Computed values

Formula  Space group  Theory  Result
Hg5Se4Te  I-4m2  PET-OMat-S+D3(BJ) (machine-learned potential)  unit cell volume 612.5 Å³; number of formula units Z 2; volume per atom 30.63 Å³
Sc2ZnHfO6  R3  HSE06 hybrid DFT  unit cell volume (hexagonal axes, Z = 3) 350.4 Å³
TaRuFe4  F-43m  MACE-MPA-0 (machine-learned potential)  unit cell volume 308.5 Å³; number of atoms in the cell 24
Sr2Ni3  Immm  AM05  unit cell volume 194.7 Å³; number of formula units Z 2
Bi2CuO4  C2/c  r2SCAN meta-GGA  unit cell volume (Z = 4) 432.6 Å³
GaBNP  P3m1  r2SCAN meta-GGA  unit cell volume 47.24 Å³; number of atoms in the cell 4
SrPdIn2Ga2  Cmc21  HSE06 hybrid DFT  unit cell volume (Z = 4) 541.0 Å³
TlCuZrS3  Cmcm  r2SCAN meta-GGA  unit cell volume 521.3 Å³; number of atoms in the cell 24
Sc3Zr2TiN6  C2/m  r2SCAN meta-GGA  unit cell volume (24 atoms) 270.7 Å³
B2 TiNi  Pm-3m  AM05  unit cell volume 26.12 Å³; number of atoms in the cell 2
SnF3  Fm-3m  r2SCAN meta-GGA  unit cell volume 659.2 Å³; number of formula units Z 8
Ba2In5Al3  P-4m2  MACE-MPA-0 (machine-learned potential)  unit cell volume 281.5 Å³; number of formula units Z 1